Simulation summary

| Formula | Space group | Functional | Remark | Result |
|---|---|---|---|---|
| cubic GeAs4Se8 | F-43m | r2SCAN + SOC | The undoped crystal's own electrons and holes change the coefficient by 10 μV/K or more up to 10¹⁸ per cm³ at 600 K and up to 10¹⁹ at 900 K, and the second set's often at heavier doping and lower temperature too. Those values, of which some even have their sign reversed, hang on the gap, and on giving electrons and holes the same relaxation time. r2SCAN usually makes a gap too narrow. HSE06 gives these bands a gap of 0.85 eV | electrical conductivity per relaxation time σ/τ of the undoped material at 300 K 0.00013 ×10¹⁸ per Ω m s; electrical conductivity per relaxation time σ/τ of the undoped material at 600 K 0.072 ×10¹⁸ per Ω m s; electrical conductivity per relaxation time σ/τ of the undoped material at 900 K 0.72 ×10¹⁸ per Ω m s |
| rhombohedral Au4SnP10 | R3m | r2SCAN + SOC | The undoped crystal's own electrons and holes change the coefficient by 10 μV/K or more up to 10²⁰ per cm³ at 300 K, up to 10²⁰ at 600 K and up to 10²¹ at 900 K, and the second set's often at heavier doping and lower temperature too. Those values, of which some even have their sign reversed, hang on the overlap, and on giving electrons and holes the same relaxation time. r2SCAN can close a real gap. HSE06 gives these bands no gap | ratio of a-axis electrical conductivity to relaxation time at 300 K without doping 19 ×10¹⁸ per Ω m s; ratio of a-axis electrical conductivity to relaxation time at 600 K without doping 19 ×10¹⁸ per Ω m s; ratio of a-axis electrical conductivity to relaxation time at 900 K without doping 21 ×10¹⁸ per Ω m s; σc/τ (undoped, 300 K) 16 ×10¹⁸ per Ω m s; σc/τ (undoped, 600 K) 17 ×10¹⁸ per Ω m s; σc/τ (undoped, 900 K) 19 ×10¹⁸ per Ω m s |
| tetragonal SrSnP | P4/nmm | r2SCAN + SOC | The undoped crystal's own electrons and holes change the coefficient by 10 μV/K or more up to 10²¹ per cm³ at 300 K, up to 10²¹ at 600 K and up to 10²¹ at 900 K, and the second set's often at heavier doping and lower temperature too. Those values, of which some even have their sign reversed, hang on the overlap, and on giving electrons and holes the same relaxation time. r2SCAN can close a real gap. HSE06 gives these bands no gap | electrical conductivity per relaxation time σ/τ of the undoped material at 300 K 340 ×10¹⁸ per Ω m s; electrical conductivity per relaxation time σ/τ of the undoped material at 600 K 340 ×10¹⁸ per Ω m s; electrical conductivity per relaxation time σ/τ of the undoped material at 900 K 330 ×10¹⁸ per Ω m s |
| orthorhombic BiZnInS4 | Imma | r2SCAN + SOC | The undoped crystal's own electrons and holes change the coefficient by 10 μV/K or more up to 10¹⁹ per cm³ at 900 K, and the second set's often at heavier doping and lower temperature too. Those values hang on the gap, and on giving electrons and holes the same relaxation time. r2SCAN usually makes a gap too narrow. HSE06 gives these bands a gap of 1.20 eV | electrical conductivity per relaxation time σ/τ of the undoped material at 600 K 0.0038 ×10¹⁸ per Ω m s; electrical conductivity per relaxation time σ/τ of the undoped material at 900 K 0.089 ×10¹⁸ per Ω m s |
| rhombohedral AlGeS | R-3m | r2SCAN + SOC | The undoped crystal's own electrons and holes change the coefficient by 10 μV/K or more up to 10¹⁸ per cm³ at 600 K and up to 10¹⁹ at 900 K, and the second set's often at heavier doping and lower temperature too. Those values hang on the gap, and on giving electrons and holes the same relaxation time. r2SCAN usually makes a gap too narrow. HSE06 gives these bands a gap of 0.78 eV | ratio of a-axis electrical conductivity to relaxation time at 300 K without doping 0.00031 ×10¹⁸ per Ω m s; ratio of a-axis electrical conductivity to relaxation time at 600 K without doping 0.096 ×10¹⁸ per Ω m s; ratio of a-axis electrical conductivity to relaxation time at 900 K without doping 0.81 ×10¹⁸ per Ω m s; σc/τ (undoped, 300 K) 4.9e-05 ×10¹⁸ per Ω m s; σc/τ (undoped, 600 K) 0.016 ×10¹⁸ per Ω m s; σc/τ (undoped, 900 K) 0.13 ×10¹⁸ per Ω m s |
| trigonal BaGaGeH | P3m1 | r2SCAN + SOC | The undoped crystal's own electrons and holes change the coefficient by 10 μV/K or more up to 10¹⁸ per cm³ at 600 K and up to 10¹⁹ at 900 K, and the second set's often at heavier doping and lower temperature too. Those values, of which some even have their sign reversed, hang on the gap, and on giving electrons and holes the same relaxation time. r2SCAN usually makes a gap too narrow. HSE06 gives these bands a gap of 0.81 eV | electrical conductivity per relaxation time σ/τ of the undoped material at 300 K 6.4e-05 ×10¹⁸ per Ω m s; electrical conductivity per relaxation time σ/τ of the undoped material at 600 K 0.026 ×10¹⁸ per Ω m s; electrical conductivity per relaxation time σ/τ of the undoped material at 900 K 0.27 ×10¹⁸ per Ω m s |
| hexagonal CaGa2P2 | P63/mmc | HSE06 + SOC | - | electrical conductivity per relaxation time σ/τ of the undoped material at 600 K 0.0049 ×10¹⁸ per Ω m s; electrical conductivity per relaxation time σ/τ of the undoped material at 900 K 0.10 ×10¹⁸ per Ω m s |
| half-Heusler MgCuBi | F-43m | HSE06 + SOC | - | electrical conductivity per relaxation time σ/τ of the undoped material at 300 K 220 ×10¹⁸ per Ω m s; electrical conductivity per relaxation time σ/τ of the undoped material at 600 K 220 ×10¹⁸ per Ω m s; electrical conductivity per relaxation time σ/τ of the undoped material at 900 K 220 ×10¹⁸ per Ω m s |
| trigonal Cs2PtC2 | P-3m1 | HSE06 + SOC | - | ratio of a-axis electrical conductivity to relaxation time at 900 K without doping 0.00024 ×10¹⁸ per Ω m s; σc/τ (undoped, 900 K) 0.0042 ×10¹⁸ per Ω m s |
| tetragonal TaMoN | P4/nmm | r2SCAN + SOC | The undoped crystal's own electrons and holes change the coefficient by 10 μV/K or more up to 10²¹ per cm³ at 300 K, up to 10²¹ at 600 K and up to 10²¹ at 900 K, and the second set's often at heavier doping and lower temperature too. Those values hang on the overlap, and on giving electrons and holes the same relaxation time. r2SCAN can close a real gap. HSE06 gives these bands no gap | ratio of a-axis electrical conductivity to relaxation time at 300 K without doping 860 ×10¹⁸ per Ω m s; ratio of a-axis electrical conductivity to relaxation time at 600 K without doping 850 ×10¹⁸ per Ω m s; ratio of a-axis electrical conductivity to relaxation time at 900 K without doping 830 ×10¹⁸ per Ω m s; σc/τ (undoped, 300 K) 78 ×10¹⁸ per Ω m s; σc/τ (undoped, 600 K) 80 ×10¹⁸ per Ω m s; σc/τ (undoped, 900 K) 82 ×10¹⁸ per Ω m s |
| K2PtAs2 | Cmcm | r2SCAN + SOC | The undoped crystal's own electrons and holes change the coefficient by 10 μV/K or more up to 10¹⁸ per cm³ at 300 K, up to 10²⁰ at 600 K and up to 10²⁰ at 900 K, and the second set's often at heavier doping and lower temperature too. Those values hang on the gap, and on giving electrons and holes the same relaxation time. r2SCAN usually makes a gap too narrow. HSE06 gives these bands a gap of 0.86 eV | ratio of a-axis electrical conductivity to relaxation time at 300 K without doping 0.026 ×10¹⁸ per Ω m s; ratio of a-axis electrical conductivity to relaxation time at 600 K without doping 1.6 ×10¹⁸ per Ω m s; ratio of a-axis electrical conductivity to relaxation time at 900 K without doping 6.7 ×10¹⁸ per Ω m s; b-axis electrical conductivity per relaxation time σ/τ of the undoped material at 300 K 0.0016 ×10¹⁸ per Ω m s; b-axis electrical conductivity per relaxation time σ/τ of the undoped material at 600 K 0.059 ×10¹⁸ per Ω m s; b-axis electrical conductivity per relaxation time σ/τ of the undoped material at 900 K 0.21 ×10¹⁸ per Ω m s |
| IrSbSe4 | C2/m | r2SCAN + SOC | The undoped crystal's own electrons and holes change the coefficient by 10 μV/K or more up to 10¹⁸ per cm³ at 600 K and up to 10¹⁹ at 900 K, and the second set's often at heavier doping and lower temperature too. Those values hang on the gap, and on giving electrons and holes the same relaxation time. r2SCAN usually makes a gap too narrow. HSE06 gives these bands a gap of 0.95 eV | undoped σ/τ along the least conducting axis at 300 K 1e-05 ×10¹⁸ per Ω m s; undoped σ/τ along the least conducting axis at 600 K 0.015 ×10¹⁸ per Ω m s; undoped σ/τ along the least conducting axis at 900 K 0.21 ×10¹⁸ per Ω m s |
| HgCd4Se5 | R3m | HSE06 + SOC | - | ratio of a-axis electrical conductivity to relaxation time at 600 K without doping 0.00080 ×10¹⁸ per Ω m s; ratio of a-axis electrical conductivity to relaxation time at 900 K without doping 0.023 ×10¹⁸ per Ω m s; σc/τ (undoped, 600 K) 0.00061 ×10¹⁸ per Ω m s; σc/τ (undoped, 900 K) 0.018 ×10¹⁸ per Ω m s |
| tetragonal Nb2Ir2InSb | I-42d | r2SCAN + SOC | The undoped crystal's own electrons and holes change the coefficient by 10 μV/K or more up to 10¹⁸ per cm³ at 600 K and up to 10¹⁹ at 900 K, and the second set's often at heavier doping and lower temperature too. Those values, of which some even have their sign reversed, hang on the gap, and on giving electrons and holes the same relaxation time. HSE06 gives these bands a gap of 1.00 eV | ratio of a-axis electrical conductivity to relaxation time at 300 K without doping 3.4e-05 ×10¹⁸ per Ω m s; ratio of a-axis electrical conductivity to relaxation time at 600 K without doping 0.025 ×10¹⁸ per Ω m s; ratio of a-axis electrical conductivity to relaxation time at 900 K without doping 0.30 ×10¹⁸ per Ω m s; σc/τ (undoped, 300 K) 1.5e-05 ×10¹⁸ per Ω m s; σc/τ (undoped, 600 K) 0.014 ×10¹⁸ per Ω m s; σc/τ (undoped, 900 K) 0.18 ×10¹⁸ per Ω m s |
| tetragonal Ag2CdSiO4 | I-4 | r2SCAN + SOC | The undoped crystal's own electrons and holes change the coefficient by 10 μV/K or more up to 10¹⁸ per cm³ at 300 K, up to 10¹⁹ at 600 K and up to 10²⁰ at 900 K, and the second set's often at heavier doping and lower temperature too. Those values, of which some even have their sign reversed, hang on the gap, and on giving electrons and holes the same relaxation time. r2SCAN usually makes a gap too narrow. HSE06 gives these bands a gap of 1.24 eV | ratio of a-axis electrical conductivity to relaxation time at 300 K without doping 0.015 ×10¹⁸ per Ω m s; ratio of a-axis electrical conductivity to relaxation time at 600 K without doping 0.41 ×10¹⁸ per Ω m s; ratio of a-axis electrical conductivity to relaxation time at 900 K without doping 1.6 ×10¹⁸ per Ω m s; σc/τ (undoped, 300 K) 0.012 ×10¹⁸ per Ω m s; σc/τ (undoped, 600 K) 0.34 ×10¹⁸ per Ω m s; σc/τ (undoped, 900 K) 1.3 ×10¹⁸ per Ω m s |
| monoclinic SrYAuTe3 | P21/m | HSE06 + SOC | - | conductivity-to-relaxation-time ratio (undoped, most conductive direction, 600 K) 0.0025 ×10¹⁸ per Ω m s; conductivity-to-relaxation-time ratio (undoped, most conductive direction, 900 K) 0.059 ×10¹⁸ per Ω m s; σ/τ (no doping, second principal direction, T = 600 K) 0.0016 ×10¹⁸ per Ω m s; σ/τ (no doping, second principal direction, T = 900 K) 0.039 ×10¹⁸ per Ω m s; undoped σ/τ along the least conducting axis at 600 K 0.00048 ×10¹⁸ per Ω m s; undoped σ/τ along the least conducting axis at 900 K 0.011 ×10¹⁸ per Ω m s |
| tetragonal Sr2AgCuO4 | P4/mmm | r2SCAN + SOC | The undoped crystal's own electrons and holes change the coefficient by 10 μV/K or more up to 10²¹ per cm³ at 300 K, up to 10²¹ at 600 K and up to 10²¹ at 900 K, and the second set's often at heavier doping and lower temperature too. Those values hang on the overlap, and on giving electrons and holes the same relaxation time. r2SCAN can close a real gap. HSE06 gives these bands no gap | ratio of a-axis electrical conductivity to relaxation time at 300 K without doping 300 ×10¹⁸ per Ω m s; ratio of a-axis electrical conductivity to relaxation time at 600 K without doping 300 ×10¹⁸ per Ω m s; ratio of a-axis electrical conductivity to relaxation time at 900 K without doping 300 ×10¹⁸ per Ω m s; σc/τ (undoped, 300 K) 8.8 ×10¹⁸ per Ω m s; σc/τ (undoped, 600 K) 8.4 ×10¹⁸ per Ω m s; σc/τ (undoped, 900 K) 8.0 ×10¹⁸ per Ω m s |
| MoNiP8 | P-31c | r2SCAN + SOC | The undoped crystal's own electrons and holes change the coefficient by 10 μV/K or more up to 10²¹ per cm³ at 300 K, up to 10²¹ at 600 K and up to 10²¹ at 900 K, and the second set's often at heavier doping and lower temperature too. Those values hang on the overlap, and on giving electrons and holes the same relaxation time. r2SCAN can close a real gap. HSE06 gives these bands no gap | ratio of a-axis electrical conductivity to relaxation time at 300 K without doping 28 ×10¹⁸ per Ω m s; ratio of a-axis electrical conductivity to relaxation time at 600 K without doping 36 ×10¹⁸ per Ω m s; ratio of a-axis electrical conductivity to relaxation time at 900 K without doping 47 ×10¹⁸ per Ω m s; σc/τ (undoped, 300 K) 59 ×10¹⁸ per Ω m s; σc/τ (undoped, 600 K) 71 ×10¹⁸ per Ω m s; σc/τ (undoped, 900 K) 81 ×10¹⁸ per Ω m s |
| tetragonal BaMg2Ge2 | I4/mmm | r2SCAN + SOC | The undoped crystal's own electrons and holes change the coefficient by 10 μV/K or more up to 10²⁰ per cm³ at 300 K, up to 10²¹ at 600 K and up to 10²¹ at 900 K, and the second set's often at heavier doping and lower temperature too. Those values, of which some even have their sign reversed, hang on the overlap, and on giving electrons and holes the same relaxation time. r2SCAN can close a real gap. HSE06 gives these bands no gap | ratio of a-axis electrical conductivity to relaxation time at 300 K without doping 75 ×10¹⁸ per Ω m s; ratio of a-axis electrical conductivity to relaxation time at 600 K without doping 80 ×10¹⁸ per Ω m s; ratio of a-axis electrical conductivity to relaxation time at 900 K without doping 87 ×10¹⁸ per Ω m s; σc/τ (undoped, 300 K) 78 ×10¹⁸ per Ω m s; σc/τ (undoped, 600 K) 89 ×10¹⁸ per Ω m s; σc/τ (undoped, 900 K) 110 ×10¹⁸ per Ω m s |
| monoclinic Hg2ZnTe3 | Cc | HSE06 + SOC | - | electrical conductivity per relaxation time σ/τ of the undoped material at 300 K 0.00070 ×10¹⁸ per Ω m s; electrical conductivity per relaxation time σ/τ of the undoped material at 600 K 0.069 ×10¹⁸ per Ω m s; electrical conductivity per relaxation time σ/τ of the undoped material at 900 K 0.38 ×10¹⁸ per Ω m s |
| MgHg2Cd2Se5 | I-4m2 | HSE06 + SOC | - | ratio of a-axis electrical conductivity to relaxation time at 600 K without doping 0.00089 ×10¹⁸ per Ω m s; ratio of a-axis electrical conductivity to relaxation time at 900 K without doping 0.027 ×10¹⁸ per Ω m s; σc/τ (undoped, 600 K) 0.00069 ×10¹⁸ per Ω m s; σc/τ (undoped, 900 K) 0.020 ×10¹⁸ per Ω m s |
| In2SeS2 | P-3m1 | r2SCAN + SOC | The undoped crystal's own electrons and holes change the coefficient by 10 μV/K or more up to 10¹⁸ per cm³ at 600 K and up to 10²⁰ at 900 K, and the second set's often at heavier doping and lower temperature too. Those values, of which some even have their sign reversed, hang on the gap, and on giving electrons and holes the same relaxation time. r2SCAN usually makes a gap too narrow. HSE06 gives these bands a gap of 1.02 eV | electrical conductivity per relaxation time σ/τ of the undoped material at 600 K 0.035 ×10¹⁸ per Ω m s; electrical conductivity per relaxation time σ/τ of the undoped material at 900 K 0.51 ×10¹⁸ per Ω m s |
| Pd3TlH | Pm-3m | HSE06 + SOC | - | electrical conductivity per relaxation time σ/τ of the undoped material at 300 K 170 ×10¹⁸ per Ω m s; electrical conductivity per relaxation time σ/τ of the undoped material at 600 K 170 ×10¹⁸ per Ω m s; electrical conductivity per relaxation time σ/τ of the undoped material at 900 K 170 ×10¹⁸ per Ω m s |
| trigonal Li3LaBi2 | P-3m1 | r2SCAN + SOC | The undoped crystal's own electrons and holes change the coefficient by 10 μV/K or more up to 10¹⁹ per cm³ at 300 K, up to 10²⁰ at 600 K and up to 10²⁰ at 900 K, and the second set's often at heavier doping and lower temperature too. Those values, of which some even have their sign reversed, hang on the overlap, and on giving electrons and holes the same relaxation time. r2SCAN can close a real gap. HSE06 gives these bands no gap | ratio of a-axis electrical conductivity to relaxation time at 300 K without doping 1.9 ×10¹⁸ per Ω m s; ratio of a-axis electrical conductivity to relaxation time at 600 K without doping 5.4 ×10¹⁸ per Ω m s; ratio of a-axis electrical conductivity to relaxation time at 900 K without doping 10 ×10¹⁸ per Ω m s; σc/τ (undoped, 300 K) 2.4 ×10¹⁸ per Ω m s; σc/τ (undoped, 600 K) 5.7 ×10¹⁸ per Ω m s; σc/τ (undoped, 900 K) 9.5 ×10¹⁸ per Ω m s |